We ran DFT-r2SCAN on In5Ga2Sn4 (space group C2/m, no. 12) and found that its nearest-neighbour bond length d(Ga–Sn) is 2.81 Å, its nearest-neighbour bond length d(In–Ga) is 3.04 Å and its In–In nearest-neighbor distance is 3.08 Å.

We ran DFT-r2SCAN on KTl2F3 (space group Immm) and found that its energy above the convex hull is 37 meV per atom, its cohesive energy (E_coh) is 3.47 eV/atom, its calculated density is 6.78 g/cm³ and its ΔEf with SOC is -2.133 eV/atom.

When Rb2AsF5 (space group Cmcm, no. 63) is calculated with DFT-r2SCAN, the fluorine 2p occupation number per atom is 5.7 and the fluorine 2p band centre (filled states only, valence band top at zero) is -3.15 eV.

When Mg5TiPt6 (space group Immm) is calculated with DFT-r2SCAN, the bulk elastic modulus is 146 GPa.

When Mg2Ta2Ru3 (space group I4/mmm, no. 139) is calculated with DFT-r2SCAN, the calculated density is 10.33 g/cm³, the energy relative to competing phases is -12 meV per atom, the cohesive energy (E_coh) is 5.88 eV/atom and the density of states at the Fermi energy is 0.09 per eV per atom.

We ran r2SCAN+rVV10 on CaY2Se4 (space group Imma) (remark: without LO-TO splitting) and found that its highest phonon wavenumber at q = 0 (without LO–TO splitting) is 239 cm⁻¹.

We ran DFT-r2SCAN on Sc4PdIn12 (space group Im-3m, no. 229) and found that its mean Bader charge on scandium atoms is 1.40 e, its mean Bader charge on palladium atoms is -0.88 e and its mean Bader charge on indium atoms is -0.39 e.

We ran r2SCAN + SOC on holes in YSiF7 (space group P21, no. 4) (remark: The holes are so heavy that they may hop rather than move in bands, which the calculation assumes) and found that its thermoelectric power at 600 K and a carrier density of 1e+18 cm⁻³ is 936 uV/K, its thermoelectric power at 600 K and a carrier density of 1e+19 cm⁻³ is 738 uV/K, its thermoelectric power at 600 K and a carrier density of 1e+20 cm⁻³ is 540 uV/K and its thermoelectric power at 600 K and a carrier density of 1e+21 cm⁻³ is 344 uV/K.

When Ca2GaIrO6 (space group P21/c, no. 14) is calculated with DFT-r2SCAN, the C11 is 265 GPa, the C12 is 139 GPa, the C13 is 125 GPa, the C22 is 278 GPa, the C23 is 131 GPa and the C33 is 298 GPa.

We ran DFT-r2SCAN on Mg2(SO3)(SO4) (space group P-1, no. 2) and found that its C24 is 5.0 GPa, its C25 is -0.3 GPa, its C26 is -19.9 GPa, its C34 is 25.3 GPa, its C35 is 19.9 GPa and its C36 is -10.7 GPa.

We ran DFT-PBEsol on WV4 (space group I4/m, no. 87) (-1% isotropic strain within the (001) plane) and found that its theoretical Eg is 0.00 eV.

When the (10-1) surface of TiNb2C3 (space group C2/m) is calculated with DFT-r2SCAN, the work function Φ is 3.63 eV.

We ran DFT-r2SCAN on Sc3Co2Ni (space group P4/mmm, no. 123) and found that its nearest-neighbour bond length d(Sc–Co) is 2.69 Å and its nearest-neighbour bond length d(Sc–Ni) is 2.74 Å.

We ran DFT-r2SCAN on a random alloy of CuIn0.733Sc0.267O2 (space group R-3m, no. 166) and found that its mean nearest-neighbour In–O distance is 2.18 Å and its mean nearest-neighbour Sc–O distance is 2.13 Å.

When MgLaPd2 (space group R-3m, no. 166) is calculated with MS-B86bl, the density of states N(E) averaged over approximately EF ± 0.2 eV is 0.457 states/eV per atom and the mean Fermi velocity ⟨vF⟩ is 5.233 10⁵ m/s.

When Rb3LaSb2O8 (space group P-3m1, no. 164) is calculated with DFT-r2SCAN, the electron eff. mass (ab plane) is 0.60 m_e and the electron effective mass along the c axis is 0.51 m_e.